{"formula": "Fe5IrPt4", "sg": "Pmmm", "xc": "r2SCAN", "maximum sphere-projected spin moment [μ_B]": 3.35}
{"formula": "V2Pd5Pt5", "sg": "C2/m, No. 12", "xc": "r2SCAN", "maximum sphere-projected spin moment [μ_B]": 1.20}